Computed values

formula & symmetry & case & functional & work function [eV] \\
\hline
A15 Mo3Si & Pm-3n & (210) surface & r²SCAN & 4.4 \\
Pt3AgZn2 & P4/mmm & (001) surface, ending in Pt over Zn & r²SCAN & 5.5 \\
ScAgZnAl & F-43m & (110) surface, 4.5 Å film & optPBE-vdW & 4.3 \\
Ta$_{2}$Pt$_{4}$Ni$_{3}$ & - & (001) thin film, around 8 Å in thickness, indices relative to the ordered structure's axes, outermost Ni exchanged for Pd & PBEsol+SOC & 4.7 \\
ordered ScTe$_{0.5}$Se$_{0.5}$ (10-11) surface & R3m & Sc-terminated, with Te beneath & r²SCAN & 3.0 \\
KCu$_{4}$As$_{2}$ (10-11) surface & R-3m & As-terminated, with Cu beneath & r²SCAN & 4.0 \\
PtPd$_{2}$Te$_{6}$ (10-11) surface & R-3 & slab thickness = 11.3 Å & r2SCAN+SOC & 4.9 \\
Nb8Mn & I4/mmm & (100) surface & r²SCAN & 3.7 \\
CuS$_{2}$ (010) surface & Pnnm & - & r2SCAN+rVV10 & 5.3 \\
NbCoP (210) surface & Pnma & P-terminated, with Nb beneath & r²SCAN & 4.4 \\
CaB$_{4}$ (201) surface & P4/mbm & - & r²SCAN & 3.1 \\
V$_{4}$Al$_{23}$ (0001) surface & P6$_{3}$/mmc & terminated by a half layer of Al, with V beneath & r²SCAN & 4.1 \\
Rh$_{5}$Sn (010) surface & C2/m & slab thickness = 5.8 Å & MVS & 4.9 \\
Hf2Cd & I4/mmm & (101) surface, ending in Hf over Hf & r²SCAN & 3.6 \\
HfTi$_{5}$C$_{3}$ (10-1) surface & C2/m & - & r²SCAN & 3.5 \\
Pt$_{2}$Sn$_{3}$ (10-11) surface & P6$_{3}$/mmc & terminated by 2 Sn, with Pt beneath & r²SCAN & 4.5 \\
Zr$_{4}$GeN$_{2}$ (100) surface & Cmcm & Zr$_{4}$GeN$_{2}$-terminated, with Zr$_{4}$GeN$_{2}$ beneath & r²SCAN & 3.4 \\
Ta$_{5}$Ge$_{3}$ (100) surface & I4/mcm & Ta-terminated, with Ge beneath & r²SCAN & 3.6 \\
antiperovskite MgCo$_{3}$C (110) surface & Pm-3m & terminated by 2 Co, with MgCoC beneath & r²SCAN & 4.3 \\
NiCu$_{2}$Al$_{3}$ (110) surface & P4/mmm & slab thickness = 10.4 Å & HSE & 4.7 \\
rocksalt CrN (100) surface & Fm-3m & - & r²SCAN & 3.6 \\
MoP$_{2}$ (100) surface & Cmc2$_{1}$ & slab thickness = 7.8 Å & GGA-PBEsol & 4.4 \\
NbCrP & Pnma & (210) surface, ending in P over Nb & r²SCAN & 4.4 \\
ordered SnTe$_{0.5}$Se$_{1.5}$ (20-1) surface & Pm & Se-terminated, with Te beneath & r2SCAN+rVV10 & 5.3 \\